{"compound": "CoCu", "space_group": "P-3m1", "method": "PBEsol+DMFT", "electronic heat capacity coefficient γ [mJ/(mol K²)]": 16.782}
{"compound": "orthorhombic Ag5PtPd6", "space_group": "Immm, #71", "method": "DFT-r2SCAN", "energy above hull [meV/atom]": 28, "cohesive energy [eV/atom]": 3.76, "states at Fermi level [per eV per atom]": 0.69, "unenhanced Sommerfeld coefficient [mJ/(mol K²)]": 19.4, "density [g/cm³]": 12, "formation energy with spin-orbit coupling [eV/atom]": -0.045}
{"compound": "Sc2Ni3CuSi4", "space_group": "P-4m2", "method": "DFT-r2SCAN", "energy above hull [meV/atom]": 0.0, "cohesive energy [eV/atom]": 5.20, "states at Fermi level [per eV per atom]": 0.40, "unenhanced Sommerfeld coefficient [mJ/(mol K²)]": 9.4, "density [g/cm³]": 5.32}
{"compound": "B19 RhMo", "space_group": "Pmma, #51", "method": "PET-OMAD-S (machine-learned potential)", "lowest optical phonon at the zone centre (negative if imaginary) [cm⁻¹]": 87.00, "mean linear thermal expansion coefficient at 300 K [10⁻⁶/K]": 8.650, "mean Grüneisen parameter at 300 K": 2.346, "heat capacity at constant pressure at 300 K [J/(mol K)]": 47.88, "entropy at 298.15 K [J/(mol K)]": 62.40}
{"compound": "hexagonal CoFeSi", "space_group": "P6_3/mmc, #194", "method": "PBEsol+DMFT", "electronic heat capacity coefficient γ [mJ/(mol K²)]": 72.81}
{"compound": "Fe–Ga–B glass (68 at.% Fe, 5 at.% Ga and 27 at.% B)", "method": "DFT-r2SCAN", "remark": "a learned potential made the glass", "vibrational entropy at 300 K [k_B per atom]": 2.78, "zero-point energy [meV/atom]": 54.1}
{"compound": "monoclinic PtPd6", "space_group": "C2/m, #12", "method": "PBEsol+DMFT", "electronic heat capacity coefficient γ [mJ/(mol K²)]": 34.650}
{"compound": "monoclinic RbAc2IrO8", "space_group": "P2/m, #10", "method": "DFT-r2SCAN", "energy above hull [meV/atom]": 70, "cohesive energy [eV/atom]": 5.16, "states at Fermi level [per eV per atom]": 0.32, "unenhanced Sommerfeld coefficient [mJ/(mol K²)]": 8.9, "density [g/cm³]": 8.04, "formation energy with spin-orbit coupling [eV/atom]": -2.030}
{"compound": "orthorhombic ZnIrZr2", "space_group": "Amm2, #38", "method": "DFT-r2SCAN", "energy above hull [meV/atom]": 63, "cohesive energy [eV/atom]": 5.62, "states at Fermi level [per eV per atom]": 0.60, "unenhanced Sommerfeld coefficient [mJ/(mol K²)]": 5.68, "density [g/cm³]": 9.80, "formation energy with spin-orbit coupling [eV/atom]": -0.629}
{"compound": "tetragonal Pt3PrB", "space_group": "P4mm, #99", "method": "DFT-r2SCAN", "vibrational entropy (50 K) [J/(mol K)]": 24.0, "vibrational entropy (100 K) [J/(mol K)]": 70.0, "vibrational entropy (200 K) [J/(mol K)]": 135.5, "vibrational entropy (298 K) [J/(mol K)]": 179.5, "vibrational entropy (600 K) [J/(mol K)]": 262.5, "vibrational entropy (1000 K) [J/(mol K)]": 325.0}
{"compound": "tetragonal SnPd5Ge", "space_group": "P4/mmm, #123", "method": "DFT-r2SCAN", "energy above hull [meV/atom]": 0.0, "cohesive energy [eV/atom]": 4.47, "states at Fermi level [per eV per atom]": 0.16, "unenhanced Sommerfeld coefficient [mJ/(mol K²)]": 2.66, "density [g/cm³]": 10.66, "formation energy with spin-orbit coupling [eV/atom]": -0.517}
{"compound": "cubic TiHf3CN3", "space_group": "Pm-3m, #221", "method": "PBEsol+DMFT", "electronic heat capacity coefficient γ [mJ/(mol K²)]": 7.672}
{"compound": "orthorhombic Ba4Te3S", "space_group": "Pmmm, #47", "method": "r²SCAN+rVV10", "isochoric heat capacity (50 K) [J/(mol K)]": 117.6, "isochoric heat capacity (100 K) [J/(mol K)]": 171.2, "isochoric heat capacity (200 K) [J/(mol K)]": 192.0, "isochoric heat capacity (298 K) [J/(mol K)]": 196.0, "isochoric heat capacity (600 K) [J/(mol K)]": 198.4, "isochoric heat capacity (1000 K) [J/(mol K)]": 199.2}
{"compound": "orthorhombic Mo2ZrC2", "space_group": "Immm, #71", "method": "PBEsol+DMFT", "electronic heat capacity coefficient γ [mJ/(mol K²)]": 7.125}
{"compound": "monoclinic PdSO4", "space_group": "C2/c, #15", "method": "DFT-PBEsol", "lowest optical phonon at the zone centre (negative if imaginary) [cm⁻¹]": 101.0, "mean linear thermal expansion coefficient at 300 K [10⁻⁶/K]": 4.652, "mean Grüneisen parameter at 300 K": 0.172, "heat capacity at constant pressure at 300 K [J/(mol K)]": 98.52, "entropy at 298.15 K [J/(mol K)]": 106.26}
{"compound": "Ti2WFe", "space_group": "P4/mmm", "method": "DFT-r2SCAN", "energy above hull [meV/atom]": 121, "cohesive energy [eV/atom]": 5.52, "states at Fermi level [per eV per atom]": 1.05, "unenhanced Sommerfeld coefficient [mJ/(mol K²)]": 9.92, "density [g/cm³]": 9.42, "formation energy with spin-orbit coupling [eV/atom]": -0.016}